formula	space group	system	theory	remark	result
intermetallic ScPtAuIn	F$\bar{4}$3m	-	DFT (r2SCAN)	-	interband contribution to ε$_{2}$ at 3 eV 9.7; interband contribution to ε$_{2}$ at 5 eV 10
Mg_Ga at the Ag(110)/GaAs(110) interface	-	0.73·10¹⁴ at./cm²	DFT (r2SCAN)	the reference site may not be converged; an idealized interface; this method failed its lab check on Si and Ge	bulk-to-interface segregation energy ΔE$_{seg}$ (GaAs bulk reference) -0.61 eV
Ba$_{3}$F$_{3}$Se	R$\bar{3}$	-	r2SCAN and r2SCAN+rVV10	-	highest infrared-active longitudinal optical mode frequency 300 cm^-1
FeGe$_{3}$Mn$_{4}$N$_{8}$	P$\bar{4}$	-	DFT (r2SCAN)	-	bulk modulus 167 GPa
intermetallic SrPt$_{2}$Zn$_{2}$	P4/nmm	-	DFT (r2SCAN)	-	spectral extent of optical hyperbolicity 0.00 eV; average imaginary part of the interband relative permittivity (800–2500 nm) 36
Ca$_{2}$AuSi (calcium gold silicide)	P2$_{1}$/m	-	DFT (r2SCAN)	-	optical dielectric constant (real part, 633 nm) -3.7; dielectric loss factor ε″ at 633 nm wavelength 15
amorphous Ta$_{40}$Ti$_{36}$Si$_{24}$	-	-	DFT (r2SCAN)	a learned potential made the glass	specific heat capacity in the harmonic approximation at 500 K 0.250 J g⁻¹ K⁻¹; specific heat capacity in the harmonic approximation at 600 K 0.253 J g⁻¹ K⁻¹
RbAgCdSe$_{2}$ (rubidium silver cadmium selenide)	Cmme	-	r2SCAN+rVV10	-	formation energy relative to the convex hull 22 meV/atom; cohesion energy 2.94 eV/atom; density ρ 5.39 g/cm^3
chalcopyrite AgInSe$_{2}$	-	$\mathrm{Mg_{In}}$ center, growth conditions giving the lowest defect formation energy	r2SCAN+rVV10 with HSE06 band edges	-	formation energy for E$_{F}$ in the middle of the band gap 0.50 eV
PRuS	P2$_{1}$/c	at T = 600 K	DFT (r2SCAN)	-	phonon thermal conductivity 18 W/(m·K); κ$_{L}$ (isotopically pure) 19 W/(m·K); lattice thermal conductivity at a grain size of 100 nm 12 W/(m·K); thermal diffusivity of the lattice 7.0 mm²/s; isochoric volumetric heat capacity 2.62 MJ/(m³ K); heat-capacity-weighted anharmonic linewidth (% of frequency) 0.56
O$_{9}$P$_{3}$Y	P2$_{1}$/m	-	hybrid DFT (HSE06)	-	calculated bandgap energy 7.79 eV
intermetallic WPd$_{6}$Cu	P4/mmm	-	DFT (r2SCAN)	-	V/N 14.5 A^3/atom